DFT results

Task: estimate the r²SCAN result for Ti2MnNiPt2Al2 (P-4m2).
Answer: states at the Fermi level 0.41 per eV per atom

Task: estimate the r²SCAN result for Sc2InN (P63/mmc).
Answer: states at the Fermi level 0.54 per eV per atom

Task: estimate the r²SCAN result for ZrAl₈C₇ (R3̄m).
Answer: states at the Fermi level 0.058 per eV per atom

Task: estimate the r²SCAN result for La₈PdAu₂ (C2/m).
Answer: states at the Fermi level 0.85 per eV per atom

Q: What does r²SCAN give for V₂Mn₄Al₃ (P3̄m1)?
A: The states at the Fermi level is 0.44 per eV per atom.

Task: estimate the r²SCAN result for Y₂Pd₂Pb (P4/mbm).
Answer: states at the Fermi level 0.51 per eV per atom

Q: What does r2SCAN+rVV10 give for TaNb₂Se₆ (C2/m)?
A: The states at the Fermi level is 0.42 per eV per atom.

Q: What does r²SCAN give for Mg5Rh4Pt (P4/mmm)?
A: The states at the Fermi level is 0.39 per eV per atom.